Simulation summary

Ge₀.₀₅Si₀.₁₅Se₀.₈ glass
functional: r²SCAN+rVV10
remark: a learned potential made the glass; this method failed its lab check; its conductivities tend to be low
Allen-Feldman thermal conductivity at 300 K: 0.124 W/(m K)
α(300 K): 0.101 mm²/s

Ge₀.₄₄Sb₀.₂₁Se₀.₁₂S₀.₂₃ glass
functional: r²SCAN+rVV10
remark: a learned potential made the glass; this method failed its lab check; its conductivities tend to be low
Allen-Feldman thermal conductivity at 300 K: 0.204 W/(m K)
α(300 K): 0.137 mm²/s

B₀.₄₇Al₀.₃₃Si₀.₂O₁.₆ glass
functional: r²SCAN+rVV10
remark: a learned potential made the glass; this method failed its lab check; its conductivities tend to be low
Allen-Feldman thermal conductivity at 300 K: 0.764 W/(m K)
α(300 K): 0.412 mm²/s

amorphous As29Te56Se15
functional: r²SCAN+rVV10
remark: a learned potential made the glass; this method failed its lab check; its conductivities tend to be low
Allen-Feldman thermal conductivity at 300 K: 0.132 W/(m K)
α(300 K): 0.109 mm²/s

Zr₀.₆Mg₀.₄O₁.₆ glass
functional: r²SCAN+rVV10
remark: a learned potential made the glass; this method failed its lab check; its conductivities tend to be low
Allen-Feldman thermal conductivity at 300 K: 1.11 W/(m K)
α(300 K): 0.426 mm²/s

amorphous In91Zn9 oxide
functional: r²SCAN+rVV10
remark: a learned potential made the glass; this method failed its lab check; its conductivities tend to be low
Allen-Feldman thermal conductivity at 300 K: 0.835 W/(m K)
α(300 K): 0.332 mm²/s

Zn₀.₆₆Hf₀.₁₇Sn₀.₁₇O₁.₃₄ glass
functional: r²SCAN+rVV10
remark: a learned potential made the glass; this method failed its lab check; its conductivities tend to be low
Allen-Feldman thermal conductivity at 300 K: 0.814 W/(m K)
α(300 K): 0.299 mm²/s

amorphous Sn55Si28In17 oxide
functional: r²SCAN+rVV10
remark: a learned potential made the glass; this method failed its lab check; its conductivities tend to be low
Allen-Feldman thermal conductivity at 300 K: 0.666 W/(m K)
α(300 K): 0.293 mm²/s

Hf₀.₆Mg₀.₂₃Ti₀.₁₂Si₀.₀₅O₁.₇₇ glass
functional: r²SCAN+rVV10
remark: a learned potential made the glass; this method failed its lab check; its conductivities tend to be low
Allen-Feldman thermal conductivity at 300 K: 0.852 W/(m K)
α(300 K): 0.331 mm²/s

Ge–Te glass (40 at.% Ge and 60 at.% Te)
functional: r²SCAN+rVV10
remark: a learned potential made the glass; this method failed its lab check; its conductivities tend to be low
Allen-Feldman thermal conductivity at 300 K: 0.156 W/(m K)
α(300 K): 0.124 mm²/s

Ta₀.₃₁Ti₀.₂₇Zr₀.₂₇Y₀.₁₅O₂.₀₈ glass
functional: r²SCAN+rVV10
remark: a learned potential made the glass; this method failed its lab check; its conductivities tend to be low
Allen-Feldman thermal conductivity at 300 K: 0.878 W/(m K)
α(300 K): 0.359 mm²/s

Sb₀.₃₉Te₀.₂₁Se₀.₄ glass
functional: r²SCAN+rVV10
remark: a learned potential made the glass; this method failed its lab check; its conductivities tend to be low
Allen-Feldman thermal conductivity at 300 K: 0.174 W/(m K)
α(300 K): 0.139 mm²/s

Ge₀.₂₂Sb₀.₃₆S₀.₄₂ glass
functional: r²SCAN+rVV10
remark: a learned potential made the glass; this method failed its lab check; its conductivities tend to be low
Allen-Feldman thermal conductivity at 300 K: 0.175 W/(m K)
α(300 K): 0.125 mm²/s

SiAlLaOxNy glass (Si:Al:La = 41:30:29, O:N = 68:32)
functional: r²SCAN+rVV10
remark: a learned potential made the glass; this method failed its lab check; its conductivities tend to be low
Allen-Feldman thermal conductivity at 300 K: 0.797 W/(m K)
α(300 K): 0.391 mm²/s

amorphous Sb22As20S32Se26
functional: r²SCAN+rVV10
remark: a learned potential made the glass; this method failed its lab check; its conductivities tend to be low
Allen-Feldman thermal conductivity at 300 K: 0.171 W/(m K)
α(300 K): 0.123 mm²/s

HfLaScOxNy glass (Hf:La:Sc = 51:29:20, O:N = 81:19)
functional: r²SCAN+rVV10
remark: a learned potential made the glass; this method failed its lab check; its conductivities tend to be low
Allen-Feldman thermal conductivity at 300 K: 0.767 W/(m K)
α(300 K): 0.327 mm²/s

AlZrOxNy glass (Al:Zr = 94:6, O:N = 88:12)
functional: r²SCAN+rVV10
remark: a learned potential made the glass; this method failed its lab check; its conductivities tend to be low
Allen-Feldman thermal conductivity at 300 K: 1.44 W/(m K)
α(300 K): 0.590 mm²/s